First-principles data

## titanium monosilicide (TiSi) (Cmmm, No. 65), Nb incorporated on the Ti sublattice, 1 in 16
GGA-PBE results
mean density of states in a window of roughly ±0.4 eV centred on EF: 0.638 states/eV per atom

## Pt2SSe3 (P3m1)
GGA-PBE results
mean density of states in a window of roughly ±0.4 eV centred on EF: 0.223 states/eV per atom

## ordered Sn₀.₂₅Ge₀.₇₅ (R3m, No. 160)
GGA-PBE results
mean density of states in a window of roughly ±0.4 eV centred on EF: 0.095 states/eV per atom

## aluminum (Al)
PBE+D3 results
mean density of states in a window of roughly ±0.4 eV centred on EF: 0.388 states/eV per atom

## TaW (Pm-3m)
DFT-LDA results
mean density of states in a window of roughly ±0.4 eV centred on EF: 0.703 states/eV per atom
mixing energy relative to W and Ta in the Im3̄m structure: -114.4 meV atom⁻¹

## lanthanum cuprate (La₂CuO₄) (Cmce, No. 64), neutral La vacancy defect, 28-atom cell
GGA-PBE results
mean density of states in a window of roughly ±0.4 eV centred on EF: 0.320 states/eV per atom

## Li₃Ag₃Sn₂ (Pmm2, No. 25), under -1% of biaxial strain in the (001) plane (on the ordered crystal's own axes)
r2SCAN meta-GGA results
mean density of states in a window of roughly ±0.4 eV centred on EF: 0.266 states/eV per atom

## Ag₁₂Sn₃Sb (Pmm2, No. 25), Mg incorporated on the Ag sublattice (site 3 of 8), 4.17% Mg
r2SCAN meta-GGA results
mean density of states in a window of roughly ±0.4 eV centred on EF: 0.238 states/eV per atom

## GaB₃N₂P₂ (Cm, No. 8), +2% biaxial strain in the (001) plane, other dimensions held
PBE+D3(BJ) results
mean density of states in a window of roughly ±0.4 eV centred on EF: 0.097 states/eV per atom
E(ε) − E(0): 9.613 meV atom⁻¹
avg. in-plane stress (+ = tension): 6.705 GPa

## ordered Zn₀.₅Cd₀.₅O (P4/mmm, No. 123)
GGA-PBEsol results
remark: doubtful
mean density of states in a window of roughly ±0.4 eV centred on EF: 0.042 states/eV per atom

## TiNiSi₂ (Pmmm, No. 47), under +1.5% of biaxial strain in the (010) plane ({110} on the underlying tetragonal axes)
LDA (VWN) results
mean density of states in a window of roughly ±0.4 eV centred on EF: 0.522 states/eV per atom

## W3Re (P2/m)
PW91 results
mean density of states in a window of roughly ±0.4 eV centred on EF: 0.704 states/eV per atom

## GaAlNAs (Pmc21), O substituting for N, 12.5% O
GGA-PBE results
mean density of states in a window of roughly ±0.4 eV centred on EF: 0.090 states/eV per atom

## CaAl2CGe (P3m1), neutral Ca vacancy, 30-atom cell
GGA-PBEsol results
mean density of states in a window of roughly ±0.4 eV centred on EF: 0.180 states/eV per atom

## PdCd₃ (Pm3̄m, No. 221)
GGA-PBE results
mean density of states in a window of roughly ±0.4 eV centred on EF: 0.320 states/eV per atom

## Mg₃PbS₄ (Pm3̄m, No. 221)
LAK results
mean density of states in a window of roughly ±0.4 eV centred on EF: 0.014 states/eV per atom
energy of mixing ΔE_mix (reference states: PbS and MgS, both in space group Fm3̄m): 218.8 meV atom⁻¹